Simulation summary

| Compound | Space group | Theory | 50 K vibrational entropy [J/(mol K)] | 100 K vibrational entropy [J/(mol K)] | 200 K vibrational entropy [J/(mol K)] | 298 K vibrational entropy [J/(mol K)] | 600 K vibrational entropy [J/(mol K)] | 1000 K vibrational entropy [J/(mol K)] | experiment |
|---|---|---|---|---|---|---|---|---|---|
| CsCrO3Cl (cesium chlorochromate) | Pnma | r2SCAN | 40.2 | 86.4 | 150.6 | 195.6 | 285.6 | 357.6 | - |
| CoMg5O6 | C2/m | r2SCAN+U | 2 | 20 | 96 | 175 | 354 | 499 | - |
| CuSe6F2 | P-1 | r2SCAN+rVV10 | 63.9 | 146.7 | 267.3 | 348.3 | 498.6 | 612.0 | - |
| Sr2HfMoO6 | P21/c | r2SCAN+U | 16 | 62 | 155 | 230 | 385 | 507 | - |
| Mg3P2 (magnesium phosphide) | P4_2/nmc | r2SCAN | 6.0 | 29.0 | 81.5 | 123.0 | 204.0 | 266.5 | Mg3P2 (Ia-3): standard entropy = 77 J/(mol K) (298 K) |
| Ni2GeO4 (nickel germanate) | Fd-3m | r2SCAN+U | 3.5 | 21.0 | 69.3 | 115.5 | 218.4 | 303.1 | - |
| ordered Cd0.125Zn0.875Se | F-43m | r2SCAN | 10.2 | 27.8 | 55.6 | 74.0 | 108.0 | 133.2 | - |
| K2S2O7 (potassium pyrosulfate) | C2/c | r2SCAN | 32 | 88 | 178 | 245 | 395 | 522 | standard entropy = 255 J/(mol K) (298 K) |
| SrSc3B4O12 | R32 | r2SCAN | 18 | 76 | 212 | 330 | 598 | 830 | - |
| Ba3Nb2MoO9 | P-3m1 | r2SCAN+U | 24 | 90 | 228 | 340 | 574 | 759 | - |
| Rb3CO3F | R-3c | r2SCAN | 45.6 | 110.4 | 200.8 | 260.8 | 378.4 | 472.8 | - |
| GaAg2BO4 | I-4 | r2SCAN | 25.6 | 66.4 | 132.8 | 185.6 | 300.0 | 396.0 | - |
| SrK3Rb3I8 | R-3m | r2SCAN+rVV10 | 213 | 423 | 669 | 814 | 1076 | 1266 | - |
| InLaBa3O6 | R-3c | r2SCAN | 33 | 104 | 229 | 321 | 500 | 638 | - |
| MnVAs | P4/nmm | r2SCAN | 6.0 | 25.2 | 61.8 | 88.2 | 138.3 | 176.1 | - |
| ordered Mg0.5Hg0.5Te | I-42d | r2SCAN+rVV10 | 22.4 | 44.0 | 73.2 | 92.0 | 126.2 | 151.4 | - |